DFT results

Compound; Symmetry; Method; Strongest Raman line [cm-1]; Strongest Raman line percent of area; Strongest Raman line efficiency [×10⁻⁹ per cm per sr]; Total Raman efficiency [×10⁻⁹ per cm per sr]; Mean electronic permittivity
C₆H₁₅NO₈; P2₁, #4; r²SCAN+rVV10 and r²SCAN; 3087; 9; 40; 450; 2.40
GaAsO₃; Cm, #8; r2SCAN; 486; 28; 93; 340; 3.83